Calculated properties

Mg$_{14}$CoFeO$_{16}$ in P4/mmm; HSE06; highest Fe on-site moment magnitude within atom-centered spheres 3.44 μB; highest Co on-site moment magnitude within atom-centered spheres 2.60 μB